First-principles data

Crystal; Symmetry; Case; Functional; Remark; Result
BaGe₇P₁₂; R3̄; (101̄1) facet, half a plane of Ba termination above Ge, from the bulk band edges; r²SCAN; -; surface electron affinity χ 3.25 eV
AgAs₂BiSe₆; -; freestanding sheet, with the lattice vectors of AgP₂BiSe₆; HSE06@PBE; doubtful; electron affinity χ 4.56 eV
GeSi5; Pmn21; (100) surface, 7.7 Å film, hydrogen-capped; SCAN; -; surface electron affinity χ 3.41 eV
GeO₂; C2/m; (110) facet, 11.3 Å thick film; HISS; -; surface electron affinity χ 4.51 eV
NASICON-type CdZr₄(PO₄)₆; -; (101̄1) facet, O termination above O, P, O, O and Zr, from the bulk band edges; HSE; -; surface electron affinity χ 3.98 eV
Al₂B₄N₅P; R3; freestanding sheet, 2-layer-thick film; HSE12s; doubtful; surface electron affinity χ 4.10 eV
Ba2LaBiO6; C2/m; (001) surface, ending in half a plane of La over O, from the bulk band edges; r²SCAN; -; surface electron affinity χ 0.95 eV
lithium tin arsenide (LiSnAs); R3̄m; (101̄1) facet, 14.4 Å thick film; GGA-PBEsol; -; surface electron affinity χ 3.35 eV
In₈As₇P; F4̄3m; (110) facet, In₄As₃P termination above In₄As₄, from the bulk band edges; HSE; -; surface electron affinity χ 4.72 eV
LaAuO; P4/nmm; (101) surface, 10.6 Å film; GGA-PBEsol; -; surface electron affinity χ 3.37 eV
zinc manganese aluminum selenide (ZnMnAl₄Se₈); P4̄; (001) facet, half a plane of Al termination above 2 Se and MnAl, from the bulk band edges; HSE; -; surface electron affinity χ 4.42 eV
rubidium manganese hydride (Rb₃MnH₅); I4/mcm; (100) facet, Rb termination above 2 H, from the bulk band edges; HSE; -; surface electron affinity χ 0.13 eV
Zn₆S₅Te; C2; (100) facet, 11.6 Å thick film; r²SCAN; -; surface electron affinity χ 3.49 eV
Y₄TiO₄Se₄; C2/m; (010) facet, Se (out of Y₄TiO₄Se₄) termination above Y₄TiO₄Se₃ (out of Y₄TiO₄Se₄) and Y₄TiO₄Se₄, from the bulk band edges; r²SCAN; -; surface electron affinity χ 5.11 eV
wadsleyite (Mg2SiO4); Imma; (001) surface, ending in half a plane of Mg2O8 over Mg, from the bulk band edges; r²SCAN; -; surface electron affinity χ 1.58 eV
HgGa4Sb4Te; R3m; (11-20) surface, 6.5 Å film; GGA-PBEsol; -; surface electron affinity χ 4.55 eV
lead cadmium sulfide (Pb₅CdS₆); C2/m; (010) facet, 18.5 Å thick film; r²SCAN; -; surface electron affinity χ 3.67 eV
Sb₂SSe₂; -; freestanding sheet; HSE03; -; electron affinity χ 4.79 eV
CuHgSCl; Pmma; (010) facet, CuCl termination above HgS, from the bulk band edges; r²SCAN+rVV10; -; surface electron affinity χ 4.72 eV
sodium oxide (NaO); Immm; (010) facet, 12.1 Å thick film; rev-vdW-DF2; -; surface electron affinity χ 2.72 eV
iridium silicide (Ir₃Si₇); Im3̄m; (110) facet, half a plane of Si termination above IrSi, from the bulk band edges; r²SCAN; -; surface electron affinity χ 4.18 eV
Ba₂Mn₂OSe₂F₂; I4/mmm; (101) facet, MnO termination above Ba, from the bulk band edges; HSE; -; surface electron affinity χ 1.02 eV
SrP3; C2/m; (110) surface, ending in Sr over P, from the bulk band edges; HSE; -; surface electron affinity χ 2.87 eV
SnV4S8; F-43m; (210) surface, ending in S over S (out of 3 S), V, 2 S (out of 3 S), V and Sn, from the bulk band edges; r²SCAN; -; surface electron affinity χ 5.24 eV